With HSE06 hybrid DFT, we obtain for barium silver tin sulfide (BaAg2SnS4) [I222] a valence band complexity factor N_v*K* from HSE06 of 1.0, a m_h* in the lightest direction (HSE06) of 0.37 m_0, a largest principal hole effective mass (HSE06) of 0.79 m_0, a HSE06 minimum direct VB1–VB2 splitting near the VBM of 1.86 eV, an assured HSE06 complexity factor for holes of 1.0 and an assured hole density-of-states effective mass (HSE06) of 0.47 m_0.

Calculations on Cu2In2SeS3 [C2] with HSE06 hybrid DFT yield a valence band complexity factor N_v*K* from HSE06 of 2.0, a m_h* in the lightest direction (HSE06) of 0.82 m_0, a largest principal hole effective mass (HSE06) of 1.09 m_0, a HSE06 minimum direct VB1–VB2 splitting near the VBM of 0.02 eV, an assured HSE06 complexity factor for holes of 2.0 and an assured hole density-of-states effective mass (HSE06) of 1.49 m_0.